Calculations on Rb3Er(PO4)2 (space group No. 164) with DFT-r2SCAN (remark: 4f levels left out) yield a formation energy relative to the convex hull of 0.0 meV per atom and a ρ of 4.54 g cm⁻³. Calculations on LiHgCl3 (space group No. 36) with r2SCAN+rVV10 yield a formation energy relative to the convex hull of 46 meV per atom, a cohesive energy of 2.57 eV per atom, a ρ of 4.42 g cm⁻³ and an energy of formation including the spin-orbit interaction of -1.306 eV per atom. Measurements on MgP2O6 (amorphous) find a density of 2.43 g/cm³ (melt-quenched glass). With DFT-r2SCAN, we obtain for magnesium metaphosphate (space group No. 15) a formation energy relative to the convex hull of 0.0 meV per atom, a cohesive energy of 5.43 eV per atom and a ρ of 2.98 g cm⁻³. With DFT-r2SCAN, we obtain for GdSbO4 (space group No. 14) a formation energy relative to the convex hull of 0.0 meV per atom, a cohesive energy of 5.56 eV per atom, a ρ of 7.41 g cm⁻³ and an energy of formation including the spin-orbit interaction of -2.566 eV per atom. With r2SCAN+U, we obtain for NiCo3F8 (space group No. 1) a formation energy relative to the convex hull of 109 meV per atom and a ρ of 3.94 g cm⁻³. With DFT-r2SCAN, we obtain for Sr2Pb(OH)8 (space group No. 14) a formation energy relative to the convex hull of 0.0 meV per atom, a cohesive energy of 4.07 eV per atom, a ρ of 4.47 g cm⁻³ and an energy of formation including the spin-orbit interaction of -1.541 eV per atom. With r2SCAN+rVV10, we obtain for C8H10Cu2F4N4O2 (space group No. 14) a formation energy relative to the convex hull of 200 meV per atom, a cohesive energy of 4.63 eV per atom and a ρ of 2.43 g cm⁻³. Calculations on Rb3CuO2 (space group No. 14) with DFT-r2SCAN yield a formation energy relative to the convex hull of 0.0 meV per atom, a cohesive energy of 3.11 eV per atom and a ρ of 4.12 g cm⁻³. In experiments on Gd2O3 (Ia-3), the density is 7.61 g/cm³. Calculations on A-type gadolinium sesquioxide with DFT-r2SCAN yield a formation energy relative to the convex hull of 30 meV per atom, a cohesive energy of 7.00 eV per atom and a ρ of 8.48 g cm⁻³. With r2SCAN+rVV10, we obtain for Y2GeBr2 (space group R-3m) a formation energy relative to the convex hull of 0.0 meV per atom, a cohesive energy of 4.84 eV per atom and a ρ of 4.75 g cm⁻³. Calculations on scheelite-type neodymium orthoarsenate with DFT-r2SCAN (remark: 4f levels left out) yield a formation energy relative to the convex hull of 0.0 meV per atom and a ρ of 6.16 g cm⁻³. Experimentally, Rb2LiYBr6 (phase not stated) has a density of 3.8 g/cm³ (Ce-doped). Calculations on double perovskite Rb2LiYBr6 with r2SCAN+rVV10 yield a formation energy relative to the convex hull of 11 meV per atom, a cohesive energy of 3.69 eV per atom and a ρ of 3.87 g cm⁻³. Calculations on C16H10Br2F4N2 (space group No. 2) with r2SCAN+rVV10 yield a formation energy relative to the convex hull of 338 meV per atom, a cohesive energy of 5.01 eV per atom and a ρ of 2.00 g cm⁻³. With r2SCAN+rVV10, we obtain for K2TbPuTe4 (space group P2/m) (remark: 4f levels left out) a formation energy relative to the convex hull of 0.0 meV per atom, a ρ of 5.75 g cm⁻³ and a μ_net without 4f moments of 0.00 μB per formula unit. With r2SCAN+rVV10, we obtain for Ag2Hg2US6 (space group C2/m) a formation energy relative to the convex hull of 93 meV per atom, a cohesive energy of 3.47 eV per atom, a ρ of 6.82 g cm⁻³ and an energy of formation including the spin-orbit interaction of -0.553 eV per atom. With r2SCAN+U+rVV10, we obtain for KTlMnCl4 (space group No. 11) a formation energy relative to the convex hull of 59 meV per atom, a ρ of 3.60 g cm⁻³ and an energy of formation including the spin-orbit interaction of -1.616 eV per atom. With r2SCAN+rVV10, we obtain for K3LuSb2 (space group No. 72) a formation energy relative to the convex hull of 1 meV per atom, a cohesive energy of 2.93 eV per atom, a ρ of 3.66 g cm⁻³ and an energy of formation including the spin-orbit interaction of -0.774 eV per atom. Measurements on WO3 (monoclinic, P21/c) find a formation enthalpy of -842.7 kJ/mol (298 K). Measurements on WO3 (triclinic, P-1) find a cohesive energy of 6.3084 eV per atom (0 K) and a density of 7.16 g/cm³. With DFT-r2SCAN, we obtain for tungstia (space group No. 14) a formation energy relative to the convex hull of 0.0 meV per atom, a cohesive energy of 6.44 eV per atom, a ρ of 7.25 g cm⁻³ and an energy of formation including the spin-orbit interaction of -2.298 eV per atom. With r2SCAN+rVV10, we obtain for Na2Au2ThTe4 (space group C2/m) a formation energy relative to the convex hull of 58 meV per atom, a cohesive energy of 3.78 eV per atom, a ρ of 7.63 g cm⁻³ and an energy of formation including the spin-orbit interaction of -0.853 eV per atom. In experiments on H2SeO4 (P212121), the density is 2.95 g/cm³ (given as specific gravity). With r2SCAN+rVV10, we obtain for H2SeO4 (space group No. 19) a formation energy relative to the convex hull of 19 meV per atom, a cohesive energy of 3.46 eV per atom and a ρ of 3.18 g cm⁻³. Calculations on Ca2AcSbO6 (space group Pc) with DFT-r2SCAN yield a formation energy relative to the convex hull of 0.0 meV per atom, a cohesive energy of 5.64 eV per atom, a ρ of 6.22 g cm⁻³ and an energy of formation including the spin-orbit interaction of -2.904 eV per atom. With r2SCAN+U, we obtain for La2CoTi3O10 (space group No. 119) a formation energy relative to the convex hull of 49 meV per atom and a ρ of 5.35 g cm⁻³. With DFT-r2SCAN, we obtain for RbBe2(BO3)F2 (space group R32) a formation energy relative to the convex hull of 0.0 meV per atom, a cohesive energy of 5.80 eV per atom and a ρ of 2.96 g cm⁻³. With DFT-r2SCAN, we obtain for CsLi2BS3 (space group No. 62) a formation energy relative to the convex hull of 0.0 meV per atom, a cohesive energy of 3.95 eV per atom and a ρ of 2.60 g cm⁻³. Calculations on NaBa4B10O18BrF2 (space group No. 14) with DFT-r2SCAN yield a formation energy relative to the convex hull of 0.0 meV per atom, a cohesive energy of 6.39 eV per atom and a ρ of 4.04 g cm⁻³. Calculations on Cs2MoOS3 (space group Pnma) with r2SCAN+rVV10 yield a formation energy relative to the convex hull of 5 meV per atom, a cohesive energy of 4.28 eV per atom and a ρ of 3.71 g cm⁻³. Calculations on Cs2RbTaPo4 (space group No. 121) with r2SCAN+rVV10 (remark: One compound that might be among its lowest competing phases, Ta21Po13 (structure by analogy, space group P6mm, with 136 atoms in its primitive cell), went uncalculated, so the energy above the hull may be too low) yield a formation energy relative to the convex hull of 23 meV per atom. With r2SCAN+rVV10, we obtain for C12H16Cl4N2O6Pd (space group No. 2) a formation energy relative to the convex hull of 150 meV per atom, a cohesive energy of 4.58 eV per atom and a ρ of 2.01 g cm⁻³. With DFT-r2SCAN, we obtain for Sr2HfSnO6 (space group No. 14) a formation energy relative to the convex hull of 0.0 meV per atom, a cohesive energy of 6.10 eV per atom, a ρ of 7.02 g cm⁻³ and an energy of formation including the spin-orbit interaction of -3.075 eV per atom. With DFT-r2SCAN, we obtain for Bi2CdO4 (space group No. 141) a formation energy relative to the convex hull of 0.0 meV per atom, a cohesive energy of 3.71 eV per atom, a ρ of 7.96 g cm⁻³ and an energy of formation including the spin-orbit interaction of -1.169 eV per atom. Calculations on Tl3Bi2NpS6 (space group No. 12) with r2SCAN+rVV10 yield a formation energy relative to the convex hull of 10 meV per atom, a cohesive energy of 3.79 eV per atom, a ρ of 7.49 g cm⁻³ and an energy of formation including the spin-orbit interaction of -0.721 eV per atom. Calculations on ZnPuF5 (space group No. 15) with r2SCAN+U yield a formation energy relative to the convex hull of 98 meV per atom and a ρ of 6.08 g cm⁻³.